{"compound": "trigonal C2 Cs2 F3 K1 O6 Pb3 Po1", "space_group": "P3m1, #156", "method": "HSE06 with spin-orbit coupling", "HSE06 band-gap energy (SOC included) [eV]": 0.19, "Eg^dir − Eg (HSE06+SOC) [eV]": 0.00}